r²SCAN+rVV10 with HSE06 band edges run on GaGeTe/PtSeS heterobilayer finished: conduction band offset Ec(GaGeTe) − Ec(PtSeS) = 0.732 eV
r²SCAN+rVV10 with HSE06 band edges run on WSi2N4 on antimonene finished: conduction band offset Ec(WSi2N4) − Ec(antimonene) = 0.402 eV
r²SCAN+rVV10 with HSE06 band edges run on GaS/In2Se3-up heterobilayer finished: conduction band offset Ec(GaS) − Ec(In2Se3-up) = 1.80 eV
r²SCAN+rVV10 with HSE06 band edges run on BiClTe on MoSe2 finished: conduction band offset Ec(BiClTe) − Ec(MoSe2) = -0.601 eV